DFT results

When Ti2AlO (space group P63/mmc) is calculated with BEEF-vdW, the volume of the unit cell (Z = 2) is 104.5 Å³.
When L12 TiPd3 is calculated with MACE-MPA-0 (machine-learned potential), the volume of the unit cell (4 atoms) is 60.50 Å³.
We ran AM05 on In5N2P2As (space group R3m, rhombohedral) and found that its volume of the unit cell (hexagonal axes) is 666.1 Å³, its number of atoms in the cell is 30 and its volume per atom is 22.20 Å³.
When BaPbSn2O6 (space group R32) is calculated with SevenNet-l3i5 (machine-learned potential), the volume of the unit cell (hexagonal axes, Z = 3) is 431.3 Å³ and the volume per atom is 14.38 Å³.